First-principles data

* Pd5TlSb [P4/mmm, no. 123]: BEEF-vdW volume 18.6 Å³ per atom
* BaIrPd2Ga4 [R-3m, no. 166]: r2SCAN volume 19.4 Å³ per atom